HSE06 gives LaY6LuSi8 [Cm] a volume of the unit cell of 704.8 Å³ and a number of atoms in the cell of 32. PET-OMat-S+D3(BJ) (machine-learned potential) gives Cd2SSe [No. 156] a volume of the unit cell (4 atoms) of 107.7 Å³ and a volume per atom of 26.93 Å³. r2SCAN+D3(BJ)-ATM predicts that CdBiO2Br [P21/m] has a volume of the unit cell (10 atoms) of 199.1 Å³. BEEF-vdW gives La3Rb3S3Te2Se [No. 8] a volume of the unit cell of 854.4 Å³ and a number of atoms in the cell of 24. PET-MAD-S 1.6+D3(BJ) (machine-learned potential) gives YHBr2 [No. 194] a volume of the unit cell of 176.0 Å³ and a number of formula units Z of 2. PBEsol predicts that Sc2GeO5 [No. 141] has a volume of the unit cell (Z = 4) of 419.1 Å³ and a volume per atom of 13.10 Å³. PET-MAD-S 1.6 (machine-learned potential) predicts that Ba4N2HCl [R-3m] has a volume of the unit cell (hexagonal axes, 24 atoms) of 621.5 Å³ and a volume per atom of 25.89 Å³. PBE predicts that AlInPAs [No. 25] has a volume of the unit cell (4 atoms) of 99.34 Å³. EAM (force field) gives intermetallic TaWMo [No. 38] a volume of the unit cell of 197.0 Å³ and a number of atoms in the cell of 12. r2SCAN predicts that the calcium iridium germanide Ca2Ir2Ge [No. 15] has a volume of the unit cell (Z = 4) of 415.0 Å³ and a volume per atom of 20.75 Å³. PBE+U gives Ni7Gd3BP [No. 194] a volume of the unit cell (Z = 2) of 342.7 Å³. r2SCAN gives Ti4Cu [I4/m] a volume of the unit cell (Z = 2) of 159.9 Å³ and a volume per atom of 15.99 Å³.